Within GGA-PBEsol, Sr3TbHg3Tl (R-3m) is found to have a mean linear thermal expansion coefficient at room temperature (full QHA, PBEsol) of 23.8 ppm/K, a proportion of the expansion from γ > 0 modes offset by γ < 0 modes at room temperature in PBEsol of 0.0 % and an adiabatic temperature rise per unit pressure at room temperature (PBEsol) of 12.8 K/GPa.
Within GGA-PBEsol, C15 LaNi2 (Fd-3m) is found to have a mean linear thermal expansion coefficient at room temperature (full QHA, PBEsol) of 15.6 ppm/K and a proportion of the expansion from γ > 0 modes offset by γ < 0 modes at room temperature in PBEsol of 0.0 %.
Al2Rh2V (P4mm) was studied in GGA-PBEsol, where its mean linear thermal expansion coefficient at room temperature (full QHA, PBEsol) equals 9.0 ppm/K and its proportion of the expansion from γ > 0 modes offset by γ < 0 modes at room temperature in PBEsol equals 0.0 %.
Within GGA-PBEsol, AgCaSn (Pnma) is found to have a mean linear thermal expansion coefficient at room temperature (full QHA, PBEsol) of 18.8 ppm/K, a proportion of the expansion from γ > 0 modes offset by γ < 0 modes at room temperature in PBEsol of 0.0 % and a PBEsol thermal expansion mismatch with 21 × 10⁻⁶/K (average linear coefficient at room temperature) of 3.9 ppm/K.
Within PBEsol, fully quasi-harmonic, CrB4 (Pnnm) is found to have a mean linear thermal expansion coefficient at room temperature (full QHA, PBEsol) of 5.3 ppm/K.
ThCr2B6 (Immm) was studied in GGA-PBEsol, where its mean linear thermal expansion coefficient at room temperature (full QHA, PBEsol) equals 5.5 ppm/K and its proportion of the expansion from γ > 0 modes offset by γ < 0 modes at room temperature in PBEsol equals 0.0 %.
Hf3Hg5Zr (I4mm) was studied in GGA-PBEsol, where its mean linear thermal expansion coefficient at room temperature (full QHA, PBEsol) equals 13.9 ppm/K and its absolute ratio of negative- to positive-Grüneisen mode contributions to thermal expansion at room temperature (PBEsol) equals 0.0 %.
Within GGA-PBEsol, CuSe (F-43m) is found to have a mean linear thermal expansion coefficient at room temperature (full QHA, PBEsol) of 5.0 ppm/K and a proportion of the expansion from γ > 0 modes offset by γ < 0 modes at room temperature in PBEsol of 56 %.